Simulation summary

| crystal | theory | remark | result |
|---|---|---|---|
| film of orthorhombic PdSi(111) on orthorhombic PdGe(111), coincidence cell 2 | r2SCAN+rVV10 | - | work of separation 3.20 J/m²; shortest distance across 2.43 Å; contact potential 0.289 eV |
| film of tetragonal Hf5Te4(110) on tetragonal SrMoO4(001) | r2SCAN+rVV10 | this method failed a lab check: work of separation | work of separation 0.87 J/m² |